According to r2SCAN meta-GGA, CaBiSc2O6 (calcium bismuth scandium oxide) (space group R3) has a shortest Sc–O bond length of 2.06 Å, a shortest Bi–O bond length of 2.26 Å and a shortest Ca–O bond length of 2.32 Å. According to rVV10, C2H4P4 (space group Cc) (at 3 GPa) has an atomic volume of 13.5 Å³ per atom. At the r2SCAN+U+rVV10 level, Sn2VI6 (space group C2/m) shows an opposite-spin valence band edge below the VBM of 0.23 eV and an energy of the other spin channel's band edge above the conduction band minimum of 0.02 eV. At the r2SCAN+rVV10 level, Ba2GeTe2Se2 (space group Pnma) shows a ΔE_f of -1.41 eV per atom. At the r2SCAN meta-GGA level, BaSr3Mg2 intermetallic (space group P4mm) shows an electric field gradient (EFG) V_zz at barium nuclei of -3.00 ×10²¹ V/m², a quadrupole asymmetry parameter for barium of 0.00, a Ba quadrupolar coupling constant C_Q (absolute value) of 17.1 MHz and a position of the highest-frequency peak in the barium NQR spectrum of 8.57 MHz. According to r2SCAN meta-GGA, CaPd2GaSi (calcium palladium gallium silicide) (space group P4/nmm) has a N_3d(E_F) of Ca in states/(eV·Ca atom) of 0.46, a N_4d(E_F) of Pd in states/(eV·Pd atom) of 0.29, a N_4s(E_F) of Ga in states/(eV·Ga atom) of 0.059, a N_4p(E_F) of Ga in states/(eV·Ga atom) of 0.67 and a N_3p(E_F) of Si in states/(eV·Si atom) of 0.59. According to r2SCAN+rVV10 shifted to the HSE06 gap, PtTl2Br2Cl2 (space group Pmm2) has a long-wavelength refractive index of 2.06, an ε_inf of 4.25, a n at 589 nm of 2.13, a long-wavelength Δn of 0.119, a birefringence (λ = 589 nm) of 0.131 and a photon energy at which the direct absorption coefficient reaches 1 μm⁻¹ of 4.27 eV. According to r2SCAN meta-GGA, CaCuO(AsO4) (space group P212121) has a K_0 of 63 GPa. At the HSE06 hybrid DFT level, a hydrogen interstitial defect in SnHgAg2Te2S2 (space group C2) shows an ε(1+/0) − E_v of 0.65 eV and an E_c − ε(1+/0) of 0.00 eV. At the r2SCAN+U level, a neutral vacant aluminum site in MnAlF5 (manganese aluminum fluoride) (space group Cmcm) (Al-rich regime) shows a formation energy E_f of 11.92 eV. At the HSE06 hybrid DFT level, Na2SrHgBr6 (sodium strontium mercury bromide) (space group R3) shows a theoretical bandgap energy of 3.48 eV. According to r2SCAN meta-GGA, Ba6AgIn3 intermetallic (space group P21/m) has a shortest In–In distance of 3.38 Å, a shortest Ba–Ag bond length of 3.40 Å and a shortest Ba–In bond length of 3.46 Å. At the DFT (PBEsol) level, Cs2TeS2 (space group Cmc21) shows a conduction-band effective mass of 0.55 mₑ. At the r2SCAN with HSE06 band edges level, the barium self-interstitial in BaCaO2 (barium calcium oxide) (space group Pnma) shows a no. of unpaired e⁻ (charge +2) of 0.00, a no. of unpaired e⁻ (charge +1) of 1 and a no. of unpaired e⁻ (charge 0) of 2. At the HSE06 hybrid DFT level, Be on Ga's site next to a vacancy of Ga in CuAu-I ordered InGaAs2 (space group P-4m2) (an ordered alloy) (remark: Be_Ga–v_Ga can rearrange into a lower defect) shows an ε(2-/3-) − E_v of 0.49 eV and an E_c − ε(2-/3-) of 0.13 eV. According to r2SCAN meta-GGA, BaAu2In intermetallic (space group Pnma) has an average Bader volume per Ba atom of 27.0 Å3, an average Bader volume per Au atom of 28.9 Å3 and an average Bader volume per In atom of 22.8 Å3. According to HSE06 + SOC, free holes in Zr3Pd4Bi2Sb2 (zirconium palladium bismuth antimonide) (space group I-42m) has a 900 K Seebeck coefficient when doped to 1e+18 carriers per cubic centimeter of 13 uV/K, a 900 K Seebeck coefficient when doped to 1e+19 carriers per cubic centimeter of 373 uV/K, a 900 K Seebeck coefficient when doped to 1e+20 carriers per cubic centimeter of 270 uV/K and a 900 K Seebeck coefficient when doped to 1e+21 carriers per cubic centimeter of 109 uV/K. According to r2SCAN+rVV10 shifted to the HSE06 gap, Ba8As5Br (space group I-4) has a theoretical onset energy in excess of the band gap E_g of 0.04 eV, a photon energy at which the direct absorption coefficient reaches 10 μm⁻¹ of 2.20 eV, an optical absorption coefficient for vertical transitions at a wavelength of 589 nm of 6.3 per μm and an ideal PCE at 0.5 μm absorber thickness (direct transitions only) of 27.9 %. At the r2SCAN+rVV10 with HSE06 band edges level, the CuAlS2 (101)/CaPtF6 (01-12) heterojunction shows a VBO (CuAlS2 − CaPtF6) of 2.82 eV and a CBO (CuAlS2 − CaPtF6) of 1.30 eV. At the r2SCAN+rVV10 with HSE06 band edges level, P63/mmc V2AlC(0001) on Fm-3m BaSe(100) (remark: this method failed a lab check: a barrier's change between two metals on one substrate) shows a Schottky barrier to the conduction band of 0.02 eV and a Schottky barrier to the valence band of 2.65 eV. At the r2SCAN with HSE06 band edges level, a vanadium-for-zinc substitution in Zn5TeSe4 (space group I-4m2) (atomic position 4e: 0, 0, 0.19) shows a ZPL position for hole capture by a center of charge 0 of 1.06 eV, a lattice relaxation energy for hole capture by the 0 charge state of 0.30 eV, a mean phonon energy E_ph for capture of a hole by the 0 charge state of 21 meV, a lower bound on the electron–phonon coupling strength (Huang–Rhys S) for hole capture at defect charge 0 of 14.0, a classical NMP hole-capture barrier (initial charge state 0) of 0.50 eV and a luminescence band maximum for radiative capture of a hole by the defect with charge 0 of 0.77 eV. According to r2SCAN + SOC, Cu2MgSiTe4 (space group I-42m) (remark: The undoped crystal's own electrons and holes change the coefficient by 10 μV/K or more up to 10¹⁸ per cm³ at 900 K, and the second set's often at heavier doping and lower temperature too. Those values hang on the gap, and on giving electrons and holes the same relaxation time. r2SCAN usually makes a gap too narrow. HSE06 gives these bands a gap of 1.37 eV) has an intrinsic carrier concentration n_i at T = 600 K of 9.4e+15 per cm³ and an intrinsic carrier concentration n_i at T = 900 K of 3.8e+17 per cm³. According to r2SCAN meta-GGA, Sc3Fe4P4 (scandium iron phosphide) (space group Immm) has an atomic volume of 14.0 Å³ per atom. At the r2SCAN+rVV10 level, Ba6Sb2I3Cl (space group C2/m) shows a resistivity–mean free path product along the worst axis of 43.5 ×10⁻¹⁶ Ω m².